Within PBE, 1T-iridium ditelluride is found to have a conventional cell volume (3 atoms) of 75.46 Å³ and a volume per atom of 25.15 Å³.

Within r2SCAN, ScSi4B18C (C2/m, #12) is found to have a unit cell volume of 918.7 Å³, a number of atoms in the cell of 96 and a volume per atom of 9.570 Å³.

Within r²SCAN+U, Sm2CoMnO6 (P21/c) is found to have a cell volume V (Z = 2) of 227.4 Å³.

Within r2SCAN, Sn3Si2Ge4C3 (Cm, #8) is found to have a volume of the conventional unit cell of 450.6 Å³ and a number of atoms in the cell of 24.

Within PBEsol, elemental bismuth-V is found to have a cell volume (2 atoms) of 60.33 Å³.

MgPt (Pm-3m) was studied in PBE, where its unit cell volume equals 31.82 Å³, its number of atoms in the cell equals 2 and its volume per atom equals 15.91 Å³.

Within AM05, SrMg3O4 (Pm-3m, #221) is found to have a unit cell volume of 95.63 Å³ and a number of formula units Z of 1.

Within PET-OMat-S (machine-learned potential), TaV2CrN4 (R3m, #160) is found to have a cell volume V (hexagonal axes, Z = 3) of 223.7 Å³.

Within r2SCAN, La2Sc4As2S (Cm, #8) is found to have a cell volume V (18 atoms) of 435.8 Å³ and a volume per atom of 24.21 Å³.

CaSO (Imm2, #44) was studied in PBEsol, where its unit cell volume (6 atoms) equals 106.1 Å³.

TaRuRhGa (F-43m, #216) was studied in HSE06, where its unit cell volume equals 233.9 Å³, its number of atoms in the cell equals 16 and its volume per atom equals 14.62 Å³.

La2MgTiO6 (lanthanum magnesium titanate) (P21/m, #11) was studied in r2SCAN, where its cell volume V equals 245.6 Å³, its number of formula units Z equals 2 and its volume per atom equals 12.28 Å³.

InGaP2 (Cm, #8) was studied in r2SCAN, where its volume of the conventional unit cell equals 549.3 Å³, its number of formula units Z equals 6 and its volume per atom equals 22.89 Å³.

AgZn2 (P-3m1, #164) was studied in r2SCAN, where its unit cell volume equals 45.83 Å³ and its number of formula units Z equals 1.

Li4AgF5 (I4/mmm, #139) was studied in SevenNet-l3i5 (machine-learned potential), where its volume of the unit cell (20 atoms) equals 224.4 Å³ and its volume per atom equals 11.22 Å³.

Within rev-vdW-DF2, tetradymite (Bi2Te2S) (R-3m) is found to have a cell volume V (hexagonal axes, Z = 3) of 477.4 Å³.

Ag2HgSiSe2Te2 (Aem2, #39) was studied in r2SCAN, where its unit cell volume (32 atoms) equals 921.8 Å³.

Within HSE06+D3(BJ), C4Br4S3 (P-1, #2) is found to have a cell volume V (22 atoms) of 496.2 Å³ and a volume per atom of 22.55 Å³.

Pt2NiAl3 (R3m) was studied in HSE06, where its volume of the conventional unit cell (hexagonal axes, 18 atoms) equals 295.7 Å³ and its volume per atom equals 16.43 Å³.

Within rigid-ion Morse (force field), SiO2 (silicon(IV) oxide) (P213, #198) is found to have a unit cell volume of 340.4 Å³ and a number of formula units Z of 8.

CdZnSeTe (P3m1, #156) was studied in PBEsol, where its unit-cell volume (4 atoms) equals 112.3 Å³.

Within PBE, Y2Co12As7 (P-6, #174) is found to have a unit cell volume (21 atoms) of 282.4 Å³ and a volume per atom of 13.45 Å³.

Mg4CdO5 (I4/mmm) was studied in PBEsol, where its cell volume equals 206.7 Å³ and its number of atoms in the cell equals 20.

Within r²SCAN+rVV10, Ga2O2(SeO3) (P21/c) is found to have a unit cell volume of 434.6 Å³, a number of formula units Z of 4 and a volume per atom of 13.58 Å³.

Within r2SCAN, CaNb31N32 (Pm-3m, #221) is found to have a unit cell volume (64 atoms) of 689.9 Å³.

Mg5B4 (P-3m1, #164) was studied in r2SCAN, where its volume of the conventional unit cell (Z = 1) equals 123.0 Å³.

Within r²SCAN+rVV10, YIn3Cl6 (P21/c, #14) is found to have a cell volume V (Z = 2) of 595.8 Å³.

BaPtAlIn (Cm, #8) was studied in SG4, where its unit-cell volume equals 207.8 Å³ and its number of atoms in the cell equals 8.

Mn9Be4Al3 (I4/mmm, #139) was studied in r2SCAN, where its unit cell volume (Z = 2) equals 386.2 Å³.

wurtzite boron monophosphide was studied in r²SCAN+rVV10, where its unit cell volume equals 46.39 Å³ and its number of atoms in the cell equals 4.

Within PBEsol, CsRbNa2Be2F8 (P3, #143) is found to have a unit cell volume of 238.6 Å³ and a number of formula units Z of 1.

Within LAK, CsCl-type YAu is found to have a unit cell volume (2 atoms) of 48.18 Å³ and a volume per atom of 24.09 Å³.